Crystal, Symmetry, Method, Conduction-band density-of-states effective mass [mₑ], N_C (300 K) [cm⁻³], gap to the next-higher conduction band in the same spin channel [eV], Effective mass of holes [mₑ], Hole density-of-states effective mass [mₑ], Effective density of states in the valence band at 300 K [cm⁻³]
Li2ReO3, R-3c, r²SCAN, 3.4, 1.6e+20, 0.37, 1.6, 10, 8.3e+20